At the r2SCAN+U level, Ba₃NiTa₂O₉ (barium nickel tantalate) (space group #164) shows an rms displacement of O along c at 298 K of 0.080 Å and a √⟨u_⊥c²⟩ of O at 298 K of 0.081 Å. According to r2SCAN meta-GGA, a-HfO₂-Al₂O₃-ZrO₂ (molar ratio 88.3:6.4:5.3) (remark: a learned potential made the glass) has an εs of 19.889.